r2SCAN+rVV10 predicts that simple cubic Bi [Pm-3m] (no spin) has an energy of formation of 0.05 eV per atom.